Simulation summary

| compound | space group | method | remark | result |
|---|---|---|---|---|
| tetragonal ScCuBa2O4 | P4/mmm | hybrid DFT (HSE06) | - | unit-cell volume 135.9 Å³; number of atoms in the cell 8; volume per atom 16.99 Å³ |
| trigonal HgAsP | P3m1 | PET-OMat-S (machine-learned potential) | doubtful: it relaxed to a cell whose proportions differ from the given one's by over 8% | unit-cell volume 82.97 Å³; number of atoms in the cell 3 |
| orthorhombic GeNb3C3Sn | Amm2 | hybrid DFT (HSE06) | - | unit-cell volume (Z = 2) 267.1 Å³ |
| monoclinic Ga2HgSe2Te2 | C2 | DFT (r2SCAN) | - | unit-cell volume (Z = 2) 412.8 Å³ |
| rhombohedral InRbSbH | R3m | DFT (r2SCAN) | - | unit-cell volume (hexagonal axes, 12 atoms) 370.0 Å³ |
| hexagonal Mo3TiSe8 | P-6m2 | r2SCAN+rVV10 | - | unit-cell volume (12 atoms) 252.1 Å³ |
| Pb4CdSTe4 | R-3m | DFT-PBEsol | - | unit-cell volume (hexagonal axes) 912.0 Å³; number of formula units Z 3; volume per atom 30.40 Å³ |
| wolframite-type MgWO4 | P2/c | PET-OMat-S+D3(BJ) (machine-learned potential) | - | unit-cell volume (12 atoms) 134.5 Å³; volume per atom 11.21 Å³ |